Calculated properties

At the WC level, Al8P5As3 in Pm (remark: doubtful: it includes the strain energy of another functional's geometry) shows an energy relative to the Amm2 order with 38% unlike pairs of -0.408 meV/atom.